First-principles data

When tetragonal Mg4Pd5Au(110) [P4/mmm] (6.8-Å-thick slab) is calculated with HSE06 hybrid DFT, the workfunction is 4.27 eV.
When a (110) film of MgY2Ag (about 10 Å thick, with Au for the outermost Ag) is calculated with rev-vdW-DF2, the workfunction is 3.74 eV.
When tetragonal SrCaSi4(100) [I-4m2] (4.3-Å-thick slab) is calculated with DFT (PBEsol), the workfunction is 3.27 eV.
We ran r2SCAN+rVV10 on triclinic Ta3Ni7(01-1) [P-1] (without spin polarization) and found that its workfunction is 4.73 eV.
When the (110) surface of tetragonal GeP [I4mm] (12.5 Å film) is calculated with r2SCAN+D3(BJ) (remark: doubtful), the workfunction is 4.50 eV.
When tetragonal BaCr2As2(103) [I4/mmm] is calculated with DFT (PBEsol), the workfunction is 3.48 eV.
When orthorhombic Ba3Al2SnSi(101) [Imm2] (terminated by Al over Al and Ba) is calculated with r2SCAN meta-GGA, the workfunction is 3.30 eV.
When tetragonal Ca5MgZn2(110) [I4/mcm] (terminated by Zn over Ca4Zn2) is calculated with r2SCAN meta-GGA, the workfunction is 3.31 eV.
We ran r2SCAN meta-GGA on tetragonal Zr3ZnIn2(110) [P4/mmm] (4.4-Å-thick slab) and found that its workfunction is 3.78 eV.
When the (120) surface of Ca5Cu6O12 [P2/c] is calculated with r2SCAN meta-GGA, the workfunction is 4.24 eV.
We ran r2SCAN meta-GGA on tetragonal Fe8Ir(101) [I4/mmm] and found that its workfunction is 4.10 eV.
We ran r2SCAN meta-GGA on cubic PrRu4Sb12(211) [Im-3] (terminated by Sb over Sb and Sb) and found that its workfunction is 4.68 eV.
We ran r2SCAN meta-GGA on cubic thulium dihydride(111) and found that its workfunction is 2.88 eV.
We ran r2SCAN meta-GGA on tetragonal AcHg6(112) [P4/mmm] and found that its workfunction is 3.56 eV.
When orthorhombic TiMo6(100) [Fmmm] (6.3-Å-thick slab) is calculated with r2SCAN meta-GGA, the workfunction is 3.79 eV.
When the (111) surface of Ce3Tl5 [Cmcm] (ending in Ce over Ce and 3 Tl) is calculated with r2SCAN meta-GGA, the workfunction is 3.10 eV.
When η-Nb3Fe3N(100) (terminated by a half layer of Nb over Nb) is calculated with r2SCAN meta-GGA, the workfunction is 3.65 eV.
We ran r2SCAN meta-GGA on the (3-1-21) surface of Y6Pt7Cu [R-3] and found that its workfunction is 3.52 eV.
When a slab cut parallel to the (110) plane of IrRhZnSn (roughly 9 Å in thickness, outermost Ir sites occupied by Ru) is calculated with DFT (PBEsol), the workfunction is 4.78 eV.
We ran r2SCAN+rVV10 on tetragonal Ba10Bi4O3(103) [I4/mmm] (terminated by a half layer of Ba over BaO) and found that its workfunction is 2.24 eV.
When the (110) surface of PtAl3 [Pnma] (7.6 Å film) is calculated with HSE12s, the workfunction is 4.21 eV.
When rhombohedral ScAuAl4Ge2(10-11) [R-3m] (terminated by a half layer of Sc over Al) is calculated with r2SCAN meta-GGA, the workfunction is 3.91 eV.
When orthorhombic MoPt3Si4(101) [Pnma] (terminated by Pt (out of Pt2Si) over PtSi (out of Pt2Si) and Pt2Si2) is calculated with r2SCAN meta-GGA, the workfunction is 4.94 eV.
We ran DFT (PBEsol) on Bi on the Te site (Bi_Te) in a sheet of Te2SeO7 (1 out of 8) and found that its workfunction is 8.16 eV.
We ran r2SCAN meta-GGA on the (210) surface of CaPtIn [Pnma] (ending in Pt over Ca) and found that its workfunction is 3.58 eV.
When tetragonal CuIn2AsSe2(101) [I-4m2] (terminated by As over In) is calculated with r2SCAN+rVV10, the workfunction is 5.16 eV.
When tetragonal BaSrF(001) [P4/nmm] is calculated with r2SCAN meta-GGA, the workfunction is 2.77 eV.
We ran r2SCAN meta-GGA on the (101) surface of CaPt2Al2 [I4/mmm] and found that its workfunction is 3.25 eV.
We ran DFT (PBEsol) on a slab cut parallel to the (010) plane of manganese(II) orthogermanate (Mn2GeO4) (roughly 14 Å in thickness, outermost Mn sites occupied by Zn) and found that its workfunction is 4.40 eV.
When cubic Ru2TcGa(311) [Fm-3m] is calculated with r2SCAN meta-GGA, the workfunction is 4.43 eV.
We ran DFT (PBEsol) on a (10-10) slab of hexagonal elemental iron (Fe) [P6/mmm] (4.5-Å-thick slab) and found that its workfunction is 4.30 eV. When Fe (Im-3m) is measured, the work function is 4.63 eV (approximate, surface-state dependent, photoelectric effect).
When rhombohedral Ag5Cu2(11-20) [R-3m] (4.2-Å-thick slab) is calculated with AM05, the workfunction is 4.10 eV.